Calculated properties

Within r²SCAN+D3(BJ)-ATM, orthorhombic ZnMgO2 (space group #59) is found to have a cell volume V of 75.45 Å³ and a number of atoms in the cell of 8. Within vdW-DF-cx, cubic cobalt(II) oxide (space group #225) is found to have a cell volume V of 70.72 Å³ and a number of atoms in the cell of 8.